[DFT (r2SCAN)] Au4InBi (F-43m): unit cell volume (24 atoms) = 502.3 Å³
[DFT (r2SCAN)] BRu4 (#194): unit cell volume = 122.1 Å³, number of formula units Z = 2
[DFT (PBEsol)] As4Cd3HgSb4 (#160): unit cell volume (hexagonal axes) = 879.6 Å³, number of formula units Z = 3
[DFT (PBEsol)] CaHf2O6Sr (#123): unit cell volume = 135.7 Å³, number of formula units Z = 1, volume per atom = 13.57 Å³
[DFT (r2SCAN)] Ag2In2S3Te (#5): unit cell volume = 427.2 Å³, number of atoms in the cell = 16
[hybrid DFT (HSE06)] Sn2Si4C5Ge (Pmm2): unit cell volume (12 atoms) = 161.2 Å³, volume per atom = 13.43 Å³
[SG4] Hg5Te7Zn2 (#119): unit cell volume (28 atoms) = 911.4 Å³, volume per atom = 32.55 Å³
[DFT (r2SCAN)] Ta2V4W3 (#164): unit cell volume (Z = 1) = 136.0 Å³
[DFT (PBE)] AlInSb2 (#160): unit cell volume (hexagonal axes) = 397.1 Å³, number of atoms in the cell = 12
[MACE-MPA-0 (machine-learned potential)] ZrTiSi2 (Cmmm): unit cell volume = 131.0 Å³, number of atoms in the cell = 8
[r²SCAN+D4] GST-124 (#160): unit cell volume (hexagonal axes) = 661.7 Å³, number of formula units Z = 3
[B3LYP] As12BeCd7P4Si7Ti (#1): unit cell volume = 761.9 Å³, number of atoms in the cell = 32